{"compound": "zirconium pyroarsenate (ZrAs2O7)", "space_group": "P2_1, No. 4", "method": "r²SCAN", "conventional cell volume [Å³]": 287.6, "number of atoms in the cell": 20}
{"compound": "Hg5S3SeTe", "space_group": "R3m, No. 160", "method": "PBE+D3", "unit cell volume (hexagonal axes) [Å³]": 848.2, "number of atoms in the cell": 30}
{"compound": "GaHfS2", "space_group": "R-3m, No. 166", "method": "r²SCAN+rVV10", "volume of the conventional unit cell (hexagonal axes) [Å³]": 275.0, "number of atoms in the cell": 12}
{"compound": "cubic barium titanate", "space_group": "Pm-3m, No. 221", "method": "AM05", "cell volume V (Z = 1) [Å³]": 63.61}
{"compound": "6-manganese tetraphosphide", "method": "r²SCAN", "conventional cell volume (30 atoms) [Å³]": 435.0}
{"compound": "La3LuS4SeTe", "space_group": "P1, No. 1", "method": "SG4", "unit cell volume (Z = 1) [Å³]": 313.5}
{"compound": "indium oxide (In2O3)", "space_group": "C2/m, No. 12", "method": "PBEsol", "unit cell volume (30 atoms) [Å³]": 367.5}
{"compound": "Cu3Ru", "space_group": "I4/mmm, No. 139", "method": "PBEsol", "unit cell volume (Z = 2) [Å³]": 95.87, "volume per atom [Å³]": 11.98}